DFT results

* FeP3N6 [No. 96]: r2SCAN+rVV10 volume of the unit cell 435.6 Å³, number of atoms in the cell 40, volume per atom 10.89 Å³
* Zr2V3C2N3 [I4mm]: PBE volume of the unit cell 210.2 Å³, number of atoms in the cell 20
* ScInSe2 [R3m]: PBEsol volume of the unit cell (hexagonal axes) 291.6 Å³, number of formula units Z 3
* GaTaOCl4 [No. 5]: r2SCAN+rVV10 volume of the unit cell 318.7 Å³, number of atoms in the cell 14, volume per atom 22.77 Å³